LDA predicts that GaAl2N3 (gallium aluminum nitride) [I-4m2, no. 119] has a hole eff. mass (directional harmonic avg.) of 0.621 m_0. TASK gives GaAsO4 [Cmmm, no. 65] a hole eff. mass (directional harmonic avg.) of 1.342 m_0. r²SCAN predicts that YNbO4 (yttrium niobium oxide) [P-4m2, no. 115] has a hole eff. mass (directional harmonic avg.) of 1.407 m_0. PBEsol gives Mg4ZnSeTe4 [Cm, no. 8] (under biaxial strain of +2.25% in the (001) plane) a hole eff. mass (directional harmonic avg.) of 0.394 m_0, an E_strained − E_unstrained of 4.776 meV per atom and an average in-plane stress (tensile positive) of 1.103 GPa. HSE06 predicts that SrRuTeO6 [P312, no. 149] has a hole eff. mass (directional harmonic avg.) of 2.386 m_0 and a maximum site-projected spin moment of 1.578 Bohr magnetons. GLLB-SC gives C3H9ClPb [P21/m] (at 4 GPa) (remark: doubtful) a hole eff. mass (directional harmonic avg.) of 1.949 m_0. r2SCAN+D3(BJ) predicts that CS2 [Pbcn] has a hole eff. mass (directional harmonic avg.) of 1.210 m_0. SOGGA11 gives SrV2PdS8 (strontium vanadium palladium sulfide) [P-3, no. 147] a hole eff. mass (directional harmonic avg.) of 0.985 m_0. LAK gives Ag2CuPO4 [P1, no. 1] (ε_[001] = +1.6%, uniaxial) a hole eff. mass (directional harmonic avg.) of 2.868 m_0. LDA gives Cs2Al2As2S [C2/m, no. 12] a hole eff. mass (directional harmonic avg.) of 0.478 m_0. AK13 predicts that AgCuIn2Se2S2 [P1, no. 1] has a hole eff. mass (directional harmonic avg.) of 0.543 m_0. r2SCAN+D3(BJ) predicts that Sn4H6Cl10Ge4 [P-1] (remark: doubtful) has a hole eff. mass (directional harmonic avg.) of 4.114 m_0. mTASK gives Sr3SiO [Imma, no. 74] a hole eff. mass (directional harmonic avg.) of 0.240 m_0. PBEsol gives ScAuO2 [R-3m] a hole eff. mass (directional harmonic avg.) of 0.339 m_0, a Voigt–Reuss–Hill shear modulus of 44.26 GPa, an E_VRH of 121.0 GPa, a second-order elastic constant C11 of 211.7 GPa and a second-order elastic constant C12 of 76.58 GPa. r2SCAN+rVV10 gives Sn2HgO2Cl2 [C2/m, no. 12] (remark: doubtful) a hole eff. mass (directional harmonic avg.) of 1.403 m_0. LDA predicts that NaInS2 [P-3m1] has a hole eff. mass (directional harmonic avg.) of 0.677 m_0. vdW-DF-cx gives LiAgTa2O6 (lithium silver tantalum oxide) [R3, no. 146] (remark: doubtful) a hole eff. mass (directional harmonic avg.) of 1.911 m_0. r²SCAN gives ordered Al0.5Ga0.5N [P3m1, no. 156] a hole eff. mass (directional harmonic avg.) of 0.642 m_0. rev-vdW-DF2 predicts that TiP2O6F2 [P-3, no. 147] (remark: doubtful) has a hole eff. mass (directional harmonic avg.) of 3.853 m_0. PBEsol predicts that In2O3 (indium oxide) [C2/m, no. 12] (pressure: 2 GPa) has a hole eff. mass (directional harmonic avg.) of 1.176 m_0. N12 predicts that C14H8Se2 [Pbca, no. 61] has a hole eff. mass (directional harmonic avg.) of 1.883 m_0. TASK predicts that Be2GeSiSb4 [I-4] has a hole eff. mass (directional harmonic avg.) of 0.155 m_0. rev-vdW-DF2 predicts that Cu2N2C2SO [Pm, no. 6] (remark: doubtful) has a hole eff. mass (directional harmonic avg.) of 1.137 m_0. HSE06 gives AgHg2GaSeS3 [Cm, no. 8] a hole eff. mass (directional harmonic avg.) of 0.324 m_0 and an enthalpy of mixing ΔH_mix from the I-42m end members AgHg2GaSe4 and AgHg2GaS4 of 3.241 meV per atom.